- Hg3S2Se (Cmc21): Stillinger-Weber (force field) frequency of the lowest Γ-point optical mode (negative values denote imaginary frequencies) 51.17 cm⁻¹
- Sn3Rh7 (C2/m, monoclinic): MACE-MPA-0 (machine-learned potential) frequency of the lowest Γ-point optical mode (negative values denote imaginary frequencies) 66.41 cm⁻¹
- AgScCa2S4 (P2/m, monoclinic): MACE-MPA-0 (machine-learned potential) frequency of the lowest Γ-point optical mode (negative values denote imaginary frequencies) 43.98 cm⁻¹
- stannite SnHgCu2Se4 (I-42m, tetragonal), [001], [110] shear strain component = +4.5%: PET-MAD-S 1.6+D3(BJ) (machine-learned potential) frequency of the lowest Γ-point optical mode (negative values denote imaginary frequencies) 35.48 cm⁻¹
- Ta2PtPd (Cmmm), +0.5% biaxial strain in the (001) plane: PET-OMat-S (machine-learned potential) frequency of the lowest Γ-point optical mode (negative values denote imaginary frequencies) 61.45 cm⁻¹
- TaGeAs (I4mm, tetragonal): LDA frequency of the lowest Γ-point optical mode (negative values denote imaginary frequencies) 163.5 cm⁻¹
- TiMgBaSe4 (P4/nbm, tetragonal): r2SCAN frequency of the lowest Γ-point optical mode (negative values denote imaginary frequencies) 32.08 cm⁻¹, ε∞ (isotropic average) 4.702, static refractive index n(0) averaged over directions 2.168, refractive index difference ne − no -0.028
- Ag4SiGeO6 (Cm, monoclinic): PBEsol frequency of the lowest Γ-point optical mode (negative values denote imaginary frequencies) -32.42 cm⁻¹